First-principles data

crystal; space group; method; result
Zn2GeBr6; C2/c; r2SCAN+rVV10; "DOS effective mass md* of the conduction band 1.6 m_0; effective conduction band density of states (300 K) 5e+19 cm⁻³; energy separation to the next conduction band 0.00 eV; hole effective mass 1.4 m_0; mdh* 1.6 m_0; Nv at room temperature 5.1e+19 cm⁻³"
C7H12Cl6N6O6; C2; r2SCAN+rVV10; "DOS effective mass md* of the conduction band 4.2 m_0; effective conduction band density of states (300 K) 2.1e+20 cm⁻³; energy separation to the next conduction band 0.05 eV; hole effective mass 4.9 m_0; mdh* 9.2 m_0; Nv at room temperature 7e+20 cm⁻³"
RbBaNbS4; P21/m; r2SCAN+rVV10; "DOS effective mass md* of the conduction band 1.7 m_0; effective conduction band density of states (300 K) 5.5e+19 cm⁻³; energy separation to the next conduction band 0.29 eV; hole effective mass 1.7 m_0; mdh* 4.2 m_0; Nv at room temperature 2.2e+20 cm⁻³"
Ca3V2O7; Cm; r2SCAN+U; "DOS effective mass md* of the conduction band 4.3 m_0; effective conduction band density of states (300 K) 2.2e+20 cm⁻³; separation between the lowest conduction band and the next one of the same spin 0.01 eV; hole effective mass 6.9 m_0; mdh* 8.0 m_0; Nv at room temperature 5.7e+20 cm⁻³"
Sr2RhTeO6; C2/m; r2SCAN meta-GGA; "DOS effective mass md* of the conduction band 12 m_0; effective conduction band density of states (300 K) 1e+21 cm⁻³; separation between the lowest conduction band and the next one of the same spin 1.04 eV; hole effective mass 4.1 m_0; mdh* 3.9 m_0; Nv at room temperature 2e+20 cm⁻³"
K2BiPuS4; P2/m; r2SCAN+rVV10; "DOS effective mass md* of the conduction band 11 m_0; effective conduction band density of states (300 K) 8.8e+20 cm⁻³; separation between the lowest conduction band and the next one of the same spin 0.04 eV; mdh* 30 m_0; Nv at room temperature 4e+21 cm⁻³; energy separation to the next valence band of the same spin 0.02 eV"
LiPbMoF6; P-31c; r2SCAN+U; "DOS effective mass md* of the conduction band 1.6 m_0; effective conduction band density of states (300 K) 5.3e+19 cm⁻³; separation between the lowest conduction band and the next one of the same spin 0.32 eV; energy separation to the opposite-spin conduction band minimum 0.22 eV; hole effective mass 2.8 m_0; mdh* 2.7 m_0"
BiTa(P2O7)2; P21/c; r2SCAN meta-GGA; "DOS effective mass md* of the conduction band 2.3 m_0; effective conduction band density of states (300 K) 8.9e+19 cm⁻³; energy separation to the next conduction band 0.33 eV; hole effective mass 4.6 m_0; mdh* 6.2 m_0; Nv at room temperature 3.8e+20 cm⁻³"